According to GW (G₀W₀@r2SCAN), AgHS (Pmc21) has a calculated bandgap of 2.18 eV.
At the DFT-r2SCAN level, a neutral Ba vacancy in BaIrO5 (P-1) (Ba-rich) shows a formation energy before geometry optimization of 10.20 eV and a ΔM_net of 4 μ_B.
According to DFT-HSE06, Zn2Cd2SSe3 (P-421m) has a calculated Eg^dir of 1.974 eV and a median photon energy of the optical transitions of 6.561 eV.
At the DFT-HSE06 level, the Cl interstitial (Cl_i) in Te33.33O66.67 glass (remark: this method missed its lab check; a learned potential made the glass) shows a standard deviation of the site distribution of vertical levels for the 0 to +1 transition, referenced to the valence band top of 0.03 eV and a standard deviation of the site distribution of vertical levels for the 0 to -1 transition, referenced to the valence band top of 0.15 eV.
According to DFT-HSE06, aluminum selenate (Al2(SeO4)3) (R-3) has a calculated bandgap of 5.69 eV.
According to DFT-r2SCAN, Zr3AuZn8 (R3m) has a total spin mag. moment incl. SO coupling of 1.66 μB per formula unit.
According to the study of a defect in DD-RSH-CAM (with r2SCAN+rVV10's lattice and size correction), interstitial Cu in Ge8Se7S (P-1) has a donor level below the CBM (DD-RSH-CAM) of 0.07 eV and a DD-RSH-CAM energy separation between the deepest defect level and the nearer of the VBM and CBM of 0.07 eV.
According to DFT-r2SCAN, GaCdON (Pca2_1) has a conduction-band effective mass of 0.16 mₑ.